Crystal, Space group, Method, Energy above hull [meV/atom], Cohesive energy [eV/atom], Density [g/cm³]
tetragonal LiYCr2O8, I-4m2, r2SCAN meta-GGA, 3, 5.34, 3.57
trigonal LiInZrBr6, P-31c, r2SCAN+rVV10, 36, 3.55, 4.06